Na3LiTi2O6 (C2/m) by hybrid DFT (HSE06) => unit cell volume (24 atoms) 248.2 Å³